Calculated properties

lithium zinc antimonide (F4̄3m); HSE06, on the structure from r²SCAN, of the electrons alone, at long wavelengths; refractive index from the HSE06 hybrid functional: 3.716; birefringence at the HSE06 level: 0.000
wurtz-kesterite copper zinc silicon selenide; HSE06, on the structure from r²SCAN+rVV10, of the electrons alone, at long wavelengths; refractive index from the HSE06 hybrid functional: 2.658; birefringence at the HSE06 level: 0.040
rubidium hexafluorogermanate (P3̄m1); HSE06, on the structure from r²SCAN, of the electrons alone; refractive index from the HSE06 hybrid functional: 1.427; birefringence at the HSE06 level: 0.015; vs experimental value: Rb2GeF6 (phase not stated): refractive index = 1.3961 (at 589 nm, middle principal value)